AsHfP (P4/nmm) by r2SCAN → unit-cell volume 104.7 Å³, number of atoms in the cell 6
Li4Ba3Cu2S6 (I4/mmm) by r2SCAN → unit-cell volume (Z = 2) 596.7 Å³, volume per atom 19.89 Å³
AgBr3Fr2I3Lu (Fmm2) by r2SCAN+SOC → unit-cell volume (Z = 4) 1582 Å³, volume per atom 39.55 Å³
potassium gallium chloride (KGaCl4) (Pnna) by r2SCAN → unit-cell volume 702.2 Å³, number of formula units Z 4
Rb3SeF (Pm-3m) by PBEsol → unit-cell volume (5 atoms) 152.0 Å³
Fe-Co-Pt compound Fe2Co3Pt3 (P-4m2) by EAM (force field) → unit-cell volume 98.91 Å³, number of atoms in the cell 8
InGaAlSb3 (Cmc21) by PET-MAD-S 1.6 (machine-learned potential) → unit-cell volume (Z = 4) 745.9 Å³
barium chromium arsenide (BaCr2As2) (I4/mmm) by PBE → unit-cell volume (10 atoms) 218.6 Å³